Calculated properties

Task: estimate the r2SCAN+rVV10, against HSE06's band edges result for a Cu_i center in ordered Mg0.75Cd0.25Te in P-43m.
Answer: donor level below the CBM 0.14 eV and ionisation energy of the defect's deepest level with respect to the closer band edge 0.14 eV

Task: estimate the r2SCAN, against HSE06's band edges result for a Fe_Ag center in Ag3Cu3P2S8 in P1.
Answer: donor level below the CBM 1.27 eV, acceptor level position above E_v 2.32 eV and ionisation energy of the defect's deepest level with respect to the closer band edge 1.06 eV